r2SCAN+rVV10 gives orthorhombic Ca₅Sb₂Te₂ [Cmce] a one-dimensional rms displacement of Ca atoms at 0 K of 0.056 Å, a one-dimensional rms displacement of Sb atoms at 0 K of 0.039 Å and a one-dimensional rms displacement of Te atoms at 0 K of 0.043 Å.
r2SCAN+rVV10 predicts that trigonal Ni₃P₂S₈ [P-3m1] has a K/G of 1.83, a P-wave velocity VP of 3.63 km/s, a vt of 2.04 km/s, a Debye-averaged speed of sound of 2.27 km/s, a θD of 246 K and a κph,min of 0.57 W/m-K.
r2SCAN+rVV10 predicts that a film of hexagonal La(0001) on trigonal Cs₂PtC₂(10-10) has a d_min (film–substrate) of 2.80 Å and an interface dipole (ID) of 2.03 eV.
PBEsol predicts that a neutral As vacancy defect (next to 1 Al and 3 Ga) in monoclinic Ga₂AlNAs₂ [Cm] (36-atom simulation cell) has a density of electronic states g(E) within roughly 0.4 eV on either side of the Fermi level of 0.112 states/eV per atom.
Boltzmann equation in PET-MAD, on a structure that the potential relaxed and DFT didn't, with K's mass set to 23 predicts that cubic K₄In₄Ge₁₂Si₇ [P-43n] (temperature: 300, mass of: K, mass: 23.0) has an average lattice thermal conductivity at 300 K from the Boltzmann transport equation (machine-learned potential, mass of one element changed) of 1.61 W/m-K, a κL along the highest-κL direction with one element's mass modified (BTE, MLIP, 300 K) of 1.61 W/m-K, a Boltzmann-transport lattice thermal conductivity κl along the poorest-conducting direction at 300 K from a machine-learned force field after mass substitution on one element of 1.61 W/m-K, a ratio of maximum to minimum directional lattice thermal conductivity at 300 K from the Boltzmann transport equation with a machine learning potential and a modified atomic mass for one element of 1.00, a directionally averaged lattice thermal conductivity of the isotopically pure crystal at 300 K from the Boltzmann transport equation using a machine-learned interatomic potential, with a modified mass for one element of 1.62 W/m-K and a mean relative phonon linewidth at 300 K (BTE, machine-learning potential, one element's mass changed) of 3.77 %.
r2SCAN gives tetragonal Ca₄Au₃Sb [I4/mmm] a D(EF) with spin-orbit interaction of 0.37 per eV per atom.
r2SCAN+rVV10 with HSE06 band edges predicts that the cubic PbS(111)/enargite Cu₃AsS₄(010) heterointerface has a valence band offset Ev(film) − Ev(substrate) of 0.899 eV.
HSE06 predicts that the (110) surface of tetragonal Ti₅Ru₄Rh [P4/mmm] (film thickness 6.5 Å) has a density of electronic states g(E) within roughly 0.2 eV on either side of the Fermi level of 0.520 states/eV per atom.